film of NdPt2 (110) (Fd-3m) on ZnS (110) (F-43m)
functional: r2SCAN+rVV10
shortest nearest-neighbour distance across the interface: 2.44 Å
interface dipole Δ: -0.810 eV

Y8CuIn3 (P63mc)
functional: r2SCAN meta-GGA
Y 4d PDOS at EF (states/eV/Y atom): 0.95
Cu 3d PDOS at EF (states/eV/Cu atom): 0.20
In 5s PDOS at EF (states/eV/In atom): 0.017
In 5p PDOS at EF (states/eV/In atom): 0.22

Ru9V2W (R3m)
functional: r2SCAN meta-GGA
heat of formation: -0.09 eV per atom

Ge3InSr4 (Pmm2)
functional: r2SCAN meta-GGA
remark: metallic, and in good metals electrons carry most of the heat
K/G: 1.34
longitudinal wave velocity: 4.10 km/s
vt: 2.51 km/s
mean sound speed: 2.77 km/s
Debye temperature: 263 K
minimum lattice thermal conductivity κ_min: 0.52 W/mK

Ba2Nb2O7 (Cmc21)
functional: r2SCAN meta-GGA
na: 2.166
refractive index for light polarized along the b axis: 2.024
refractive index for light polarized along the c axis: 2.110

calcite-type BO3V
functional: r2SCAN+U
electron DOS effective mass: 1.9 mₑ
NC (300 K): 6.4e+19 cm⁻³
separation between the lowest conduction band and the next one of the same spin: 0.70 eV
opposite-spin CB edge relative to the overall CB minimum: 1.51 eV
hole effective mass: 6.2 mₑ
m*_DOS,h: 12 mₑ

Ca3ZnGe5O14 (P321)
functional: r2SCAN + spin-orbit coupling
hole-band spin splitting: 6 meV
conduction-band spin splitting: 0.00 meV

InMg2Pt2Sc5 (P4/mbm)
functional: r2SCAN meta-GGA
average imaginary part of the interband relative permittivity (800–2500 nm): 33